Crystal, Symmetry, experiment, Functional, Result
Y4Cu3Au, Pmm2, -, r2SCAN, energy above hull 11 meV/atom; cohesive energy 4.36 eV/atom; states at Fermi level 0.81 per eV per atom; unenhanced Sommerfeld coefficient 15.20 mJ/(mol K²); density 6.95 g/cm³; formation energy with spin-orbit coupling -0.423 eV/atom
CoNi2Sc3, Cmmm, -, r2SCAN, energy above hull 2 meV/atom; cohesive energy 4.77 eV/atom; states at Fermi level 0.50 per eV per atom; unenhanced Sommerfeld coefficient 7.02 mJ/(mol K²); density 5.51 g/cm³
HfMgRh4Sc2, R-3m, -, r2SCAN, energy above hull 8 meV/atom; cohesive energy 5.72 eV/atom; states at Fermi level 0.23 per eV per atom; unenhanced Sommerfeld coefficient 4.40 mJ/(mol K²); density 8.99 g/cm³; formation energy with spin-orbit coupling -0.982 eV/atom
I12LiMn5, C2/m, -, r2SCAN+U+rVV10, energy above hull 21 meV/atom; states at Fermi level 0.44 per eV per atom; unenhanced Sommerfeld coefficient 18.5 mJ/(mol K²); density 4.98 g/cm³; formation energy with spin-orbit coupling -0.825 eV/atom
PV, I41md, "PV (hexagonal, P63/mmc): density 4.7 g/cm³", r2SCAN, energy above hull 28 meV/atom; cohesive energy 4.92 eV/atom; states at Fermi level 0.13 per eV per atom; unenhanced Sommerfeld coefficient 0.60 mJ/(mol K²); density 5.16 g/cm³
Al5Ba2Zn, Cmcm, -, r2SCAN, energy above hull 88 meV/atom; cohesive energy 3.14 eV/atom; states at Fermi level 0.44 per eV per atom; unenhanced Sommerfeld coefficient 8.32 mJ/(mol K²); density 3.93 g/cm³
Co3Se8, R-3, -, r2SCAN, energy above hull 11 meV/atom; cohesive energy 3.39 eV/atom; states at Fermi level 0.14 per eV per atom; unenhanced Sommerfeld coefficient 3.5 mJ/(mol K²); density 6.73 g/cm³
BiLa5Sb4, Immm, -, r2SCAN+rVV10, energy above hull 1 meV/atom; cohesive energy 4.96 eV/atom; states at Fermi level 0.08 per eV per atom; unenhanced Sommerfeld coefficient 1.8 mJ/(mol K²); density 6.57 g/cm³; formation energy with spin-orbit coupling -1.480 eV/atom
LaAu2Al4Si, P4/nmm, -, r2SCAN, energy above hull 0.0 meV/atom; cohesive energy 4.39 eV/atom; states at Fermi level 0.21 per eV per atom; unenhanced Sommerfeld coefficient 3.92 mJ/(mol K²); density 7.24 g/cm³; formation energy with spin-orbit coupling -0.700 eV/atom
Al5HfMnNi, I4mm, -, r2SCAN, energy above hull 60 meV/atom; cohesive energy 4.46 eV/atom; states at Fermi level 0.56 per eV per atom; unenhanced Sommerfeld coefficient 10.64 mJ/(mol K²); density 5.98 g/cm³; formation energy with spin-orbit coupling -0.430 eV/atom
BaNi2P4, Immm, -, r2SCAN, energy above hull 0.0 meV/atom; cohesive energy 4.32 eV/atom; states at Fermi level 0.27 per eV per atom; unenhanced Sommerfeld coefficient 4.48 mJ/(mol K²); density 5.12 g/cm³
MnPd6W, P4/mmm, -, r2SCAN, energy above hull 16 meV/atom; cohesive energy 4.69 eV/atom; states at Fermi level 0.30 per eV per atom; unenhanced Sommerfeld coefficient 5.76 mJ/(mol K²); density 12.23 g/cm³; formation energy with spin-orbit coupling -0.210 eV/atom
4H-NbSe2, P-6m2, density 6.28 g/cm³ (layered hexagonal); NbSe2 (P63/mmc): Sommerfeld coefficient 20.49 mJ/(mol K²), r2SCAN+rVV10, energy above hull 0.0 meV/atom; cohesive energy 5.07 eV/atom; states at Fermi level 0.34 per eV per atom; unenhanced Sommerfeld coefficient 2.43 mJ/(mol K²); density 6.20 g/cm³
S8TaZr3, R-3m, -, r2SCAN+rVV10, energy above hull 38 meV/atom; cohesive energy 5.85 eV/atom; states at Fermi level 0.33 per eV per atom; unenhanced Sommerfeld coefficient 9.2 mJ/(mol K²); density 4.42 g/cm³; formation energy with spin-orbit coupling -1.611 eV/atom
AlGaZnZr, Pmmm, -, r2SCAN, energy above hull 0.0 meV/atom; cohesive energy 3.92 eV/atom; states at Fermi level 0.22 per eV per atom; unenhanced Sommerfeld coefficient 2.08 mJ/(mol K²); density 6.35 g/cm³
FePa2Pt3Si4, P-4m2, -, r2SCAN, energy above hull 0.0 meV/atom; cohesive energy 6.24 eV/atom; states at Fermi level 0.35 per eV per atom; unenhanced Sommerfeld coefficient 8.2 mJ/(mol K²); density 12.05 g/cm³; formation energy with spin-orbit coupling -0.940 eV/atom